TiSTe in P-3m1, trigonal
functional: rVV10
lowest optical phonon at the zone centre (negative if imaginary): 32.09 cm⁻¹